Calculated properties

When free carriers (electrons) in calcium zirconium oxide (Ca3Zr2O7) [Cmcm, #63] is calculated with r2SCAN+SOC, the thermopower at 600 K for a doping level of 1e+18 cm⁻³ is -583 μV/K, the thermopower at 600 K for a doping level of 1e+19 cm⁻³ is -386 μV/K, the thermopower at 600 K for a doping level of 1e+20 cm⁻³ is -196 μV/K and the thermopower at 600 K for a doping level of 1e+21 cm⁻³ is -61 μV/K. When electrons in Ba2ZnAs2 [Ibam] is calculated with HSE06+SOC, the thermopower at 600 K for a doping level of 1e+18 cm⁻³ is -548 μV/K, the thermopower at 600 K for a doping level of 1e+19 cm⁻³ is -354 μV/K, the thermopower at 600 K for a doping level of 1e+20 cm⁻³ is -190 μV/K and the thermopower at 600 K for a doping level of 1e+21 cm⁻³ is -98 μV/K. We ran r2SCAN+SOC on free carriers (electrons) in TeSe2 [C2, #5] (remark: The undoped crystal's own electrons and holes change the coefficient by 10 μV/K or more up to 10¹⁹ per cm³ at 900 K, and the second set's often at heavier doping and lower temperature too. Those values hang on the gap, and on giving electrons and holes the same relaxation time. r2SCAN usually makes a gap too narrow. HSE06 gives these bands a gap of 1.05 eV) and found that its thermopower at 600 K for a doping level of 1e+18 cm⁻³ is -459 μV/K, its thermopower at 600 K for a doping level of 1e+19 cm⁻³ is -276 μV/K, its thermopower at 600 K for a doping level of 1e+20 cm⁻³ is -153 μV/K and its thermopower at 600 K for a doping level of 1e+21 cm⁻³ is -106 μV/K. When free carriers (electrons) in monoclinic SrNb2O6 is calculated with HSE06+SOC, the thermopower at 600 K for a doping level of 1e+18 cm⁻³ is -713 μV/K, the thermopower at 600 K for a doping level of 1e+19 cm⁻³ is -514 μV/K, the thermopower at 600 K for a doping level of 1e+20 cm⁻³ is -318 μV/K and the thermopower at 600 K for a doping level of 1e+21 cm⁻³ is -136 μV/K.